Simulation summary

compound & symmetry & method & result \\
\hline
FeAu$_3$O$_6$ & C2/m & r²SCAN+U & mean on site force constant (Fe) 219 N/m; mean on site force constant (Au) 465 N/m; mean on site force constant (O) 254 N/m \\
Ba$_3$Al$_{10}$GeO$_{20}$ & C2/m & DFT (r2SCAN) & mean on site force constant (Ba) 106 N/m; mean on site force constant (Al) 425 N/m; mean on site force constant (Ge) 487 N/m; mean on site force constant (O) 278 N/m \\
K3V5O14 & P31m & DFT (r2SCAN) & mean on site force constant (K) 28 N/m; mean on site force constant (V) 690 N/m; mean on site force constant (O) 249 N/m \\
SnGeO$_4$ & I4$_1$md & DFT (r2SCAN) & mean on site force constant (Sn) 473 N/m; mean on site force constant (Ge) 368 N/m; mean on site force constant (O) 267 N/m \\
CrN$_2$ & P-6m2 & DFT (r2SCAN) & mean on site force constant (Cr) 590 N/m; mean on site force constant (N) 445 N/m \\
Ni$_2$Co$_3$O$_8$ & P-1 & r²SCAN+U & mean on site force constant (Ni) 247 N/m; mean on site force constant (Co) 509 N/m; mean on site force constant (O) 262 N/m \\
CaBe$_2$P$_2$ & P-3m1 & DFT (r2SCAN) & mean on site force constant (Ca) 103 N/m; mean on site force constant (Be) 98 N/m; mean on site force constant (P) 166 N/m \\
RbIO$_3$ & R3m & DFT (r2SCAN) & mean on site force constant (Rb) 27 N/m; mean on site force constant (I) 643 N/m; mean on site force constant (O) 197 N/m \\
NdHo$_3$S$_6$ & P2$_1$/m & DFT (r2SCAN) & mean on site force constant (Nd) 117 N/m; mean on site force constant (Ho) 139 N/m; mean on site force constant (S) 112 N/m \\
Ba$_2$NiUO$_6$ & Fm-3m & r²SCAN+U & mean on site force constant (Ba) 89 N/m; mean on site force constant (Ni) 160 N/m; mean on site force constant (U) 678 N/m; mean on site force constant (O) 144 N/m \\
Ge$_2$P$_2$S$_6$ & P2$_1$/c & DFT (r2SCAN) & mean on site force constant (Ge) 86 N/m; mean on site force constant (P) 360 N/m; mean on site force constant (S) 144 N/m \\